r2SCAN+U gives Ca2CoTeO6 (space group P21/c) a stiffness coefficient c46 of 1.5 GPa.

r²SCAN predicts that Au2GaInO6 (space group C2/c) has a stiffness coefficient c46 of 34.3 GPa.

r²SCAN predicts that Ca3Pd4Sn2 (space group C2/m) has a stiffness coefficient c44 of 37.1 GPa, a stiffness coefficient c55 of 21.0 GPa, a stiffness coefficient c66 of 22.2 GPa, a stiffness coefficient c15 of 0.5 GPa, a stiffness coefficient c25 of 8.8 GPa and a stiffness coefficient c35 of 9.9 GPa.

r²SCAN predicts that elpasolite AlF6K2Li has a stiffness coefficient c11 of 80.5 GPa, a stiffness coefficient c12 of 46.4 GPa and a stiffness coefficient c44 of 47.7 GPa.

r²SCAN gives B4FeYb (space group Pbam) a stiffness coefficient c11 of 504 GPa, a stiffness coefficient c12 of 71.1 GPa, a stiffness coefficient c13 of 70.5 GPa, a stiffness coefficient c22 of 502 GPa, a stiffness coefficient c23 of 69.1 GPa and a stiffness coefficient c33 of 348 GPa.

r²SCAN predicts that Au2CMn4N (space group P-3m1) has a stiffness coefficient c11 of 213 GPa, a stiffness coefficient c12 of 83.6 GPa, a stiffness coefficient c13 of 91.8 GPa, a stiffness coefficient c33 of 236 GPa, a stiffness coefficient c44 of 66.4 GPa and a stiffness coefficient c14 of -3.6 GPa.

r²SCAN predicts that Co2GeLaSi (space group I4mm) has a stiffness coefficient c11 of 215 GPa, a stiffness coefficient c12 of 51.3 GPa, a stiffness coefficient c13 of 77.0 GPa, a stiffness coefficient c33 of 137 GPa, a stiffness coefficient c44 of 87.3 GPa and a stiffness coefficient c66 of 75.6 GPa.

r²SCAN predicts that LuNiSi2 (space group Cmcm) has a stiffness coefficient c11 of 199 GPa, a stiffness coefficient c12 of 102 GPa, a stiffness coefficient c13 of 75.8 GPa, a stiffness coefficient c22 of 211 GPa, a stiffness coefficient c23 of 126 GPa and a stiffness coefficient c33 of 233 GPa.

r²SCAN predicts that Ga5MgPt (space group P4/mmm) has a stiffness coefficient c11 of 128 GPa, a stiffness coefficient c12 of 47.6 GPa, a stiffness coefficient c13 of 78.0 GPa, a stiffness coefficient c33 of 89.6 GPa, a stiffness coefficient c44 of 11.8 GPa and a stiffness coefficient c66 of 8.1 GPa.

r²SCAN predicts that Ba3O13V4 (space group C2/c) has a stiffness coefficient c11 of 99.5 GPa, a stiffness coefficient c12 of 39.0 GPa, a stiffness coefficient c13 of 38.7 GPa, a stiffness coefficient c22 of 65.5 GPa, a stiffness coefficient c23 of 35.5 GPa and a stiffness coefficient c33 of 56.4 GPa.

r²SCAN gives CMg2SbSc (space group P4/mmm) a stiffness coefficient c11 of 172 GPa, a stiffness coefficient c12 of 47.7 GPa, a stiffness coefficient c13 of 41.1 GPa, a stiffness coefficient c33 of 194 GPa, a stiffness coefficient c44 of 77.2 GPa and a stiffness coefficient c66 of 78.4 GPa.

r2SCAN+U gives Fe4MgO36P12 (space group P1) a stiffness coefficient c25 of -0.4 GPa, a stiffness coefficient c34 of -3.1 GPa, a stiffness coefficient c35 of 6.2 GPa and a stiffness coefficient c45 of -3.4 GPa.

r²SCAN gives Co2Pt4Rh3 (space group C2/m) a stiffness coefficient c11 of 368 GPa, a stiffness coefficient c12 of 181 GPa, a stiffness coefficient c13 of 150 GPa, a stiffness coefficient c22 of 314 GPa, a stiffness coefficient c23 of 200 GPa and a stiffness coefficient c33 of 389 GPa.

r²SCAN gives CaF4La2S2 (space group I4/mmm) a stiffness coefficient c11 of 163 GPa, a stiffness coefficient c12 of 64.9 GPa, a stiffness coefficient c13 of 64.0 GPa, a stiffness coefficient c33 of 144 GPa, a stiffness coefficient c44 of 43.4 GPa and a stiffness coefficient c66 of 62.0 GPa.

r²SCAN predicts that Ni4Zn8Zr (space group I4/mmm) has a stiffness coefficient c11 of 264 GPa, a stiffness coefficient c12 of 76.3 GPa, a stiffness coefficient c13 of 79.5 GPa, a stiffness coefficient c33 of 243 GPa, a stiffness coefficient c44 of 60.6 GPa and a stiffness coefficient c66 of 34.9 GPa.

r²SCAN gives AlO5SbSr (space group C2/c) a stiffness coefficient c46 of 28.7 GPa.

r2SCAN+rVV10 predicts that Ba5YSe6 (space group C2/m) has a stiffness coefficient c11 of 79.9 GPa, a stiffness coefficient c12 of 24.5 GPa, a stiffness coefficient c13 of 33.9 GPa, a stiffness coefficient c22 of 79.9 GPa, a stiffness coefficient c23 of 33.6 GPa and a stiffness coefficient c33 of 69.8 GPa.

r2SCAN+U+rVV10 gives Co5MgMnO12 (space group P1) a stiffness coefficient c44 of 19.8 GPa, a stiffness coefficient c55 of 20.9 GPa, a stiffness coefficient c66 of 129 GPa, a stiffness coefficient c14 of -0.1 GPa, a stiffness coefficient c15 of -3.0 GPa and a stiffness coefficient c16 of -0.5 GPa.

r²SCAN gives AuMnPd3 (space group C2/c) a stiffness coefficient c11 of 248 GPa, a stiffness coefficient c12 of 126 GPa, a stiffness coefficient c13 of 108 GPa, a stiffness coefficient c22 of 242 GPa, a stiffness coefficient c23 of 113 GPa and a stiffness coefficient c33 of 257 GPa.

r2SCAN+rVV10 gives Ba2NiRh (space group R3m) (remark: elastically unstable) a stiffness coefficient c11 of 72.0 GPa, a stiffness coefficient c12 of 34.0 GPa, a stiffness coefficient c13 of 3.1 GPa, a stiffness coefficient c33 of 23.6 GPa, a stiffness coefficient c44 of -0.7 GPa and a stiffness coefficient c14 of 0.1 GPa.

r2SCAN+rVV10 predicts that C14H12CuN6NiO2 (space group C2/c) has a stiffness coefficient c46 of 21.8 GPa.

r²SCAN predicts that MgO16W4Zn3 (space group P2) has a stiffness coefficient c11 of 298 GPa, a stiffness coefficient c12 of 119 GPa, a stiffness coefficient c13 of 116 GPa, a stiffness coefficient c22 of 219 GPa, a stiffness coefficient c23 of 104 GPa and a stiffness coefficient c33 of 246 GPa.

r²SCAN gives N2SSr4 (space group Cmcm) a stiffness coefficient c11 of 115 GPa, a stiffness coefficient c12 of 27.3 GPa, a stiffness coefficient c13 of 30.4 GPa, a stiffness coefficient c22 of 101 GPa, a stiffness coefficient c23 of 43.0 GPa and a stiffness coefficient c33 of 90.5 GPa.

r2SCAN+U gives LaMoO4 (space group C2/c) a stiffness coefficient c11 of 211 GPa, a stiffness coefficient c12 of 75.5 GPa, a stiffness coefficient c13 of 100 GPa, a stiffness coefficient c22 of 183 GPa, a stiffness coefficient c23 of 104 GPa and a stiffness coefficient c33 of 251 GPa.

r²SCAN predicts that MoTa2Ti (space group Immm) has a stiffness coefficient c11 of 297 GPa, a stiffness coefficient c12 of 141 GPa, a stiffness coefficient c13 of 134 GPa, a stiffness coefficient c22 of 276 GPa, a stiffness coefficient c23 of 130 GPa and a stiffness coefficient c33 of 296 GPa.

r²SCAN predicts that MgNbSc (space group P4/nmm) has a stiffness coefficient c11 of 127 GPa, a stiffness coefficient c12 of 41.5 GPa, a stiffness coefficient c13 of 50.2 GPa, a stiffness coefficient c33 of 72.0 GPa, a stiffness coefficient c44 of 38.1 GPa and a stiffness coefficient c66 of 49.3 GPa.

r2SCAN+U gives Ba2CuF14MgMn2 (space group P-1) a stiffness coefficient c44 of 25.4 GPa, a stiffness coefficient c55 of 22.7 GPa, a stiffness coefficient c66 of 31.5 GPa, a stiffness coefficient c14 of 2.8 GPa, a stiffness coefficient c15 of 6.1 GPa and a stiffness coefficient c16 of 6.3 GPa.

r2SCAN+rVV10 predicts that As3Ge3K (space group Pnma) has a stiffness coefficient c44 of 14.9 GPa, a stiffness coefficient c55 of 6.9 GPa and a stiffness coefficient c66 of 37.2 GPa.

r²SCAN gives Ge3La3Ni (space group C2/m) a stiffness coefficient c46 of 5.4 GPa.

r²SCAN predicts that CHf2Te (space group P63/mmc) has a stiffness coefficient c11 of 275 GPa, a stiffness coefficient c12 of 78.7 GPa, a stiffness coefficient c13 of 88.4 GPa, a stiffness coefficient c33 of 295 GPa and a stiffness coefficient c44 of 114 GPa.

r²SCAN gives AuCo4Ti5 (space group P4/mmm) a stiffness coefficient c11 of 248 GPa, a stiffness coefficient c12 of 90.7 GPa, a stiffness coefficient c13 of 126 GPa, a stiffness coefficient c33 of 235 GPa, a stiffness coefficient c44 of 80.9 GPa and a stiffness coefficient c66 of 75.9 GPa.

r²SCAN gives Ga4IrRh2 (space group Cmmm) a stiffness coefficient c44 of 33.5 GPa, a stiffness coefficient c55 of 66.8 GPa and a stiffness coefficient c66 of 83.2 GPa.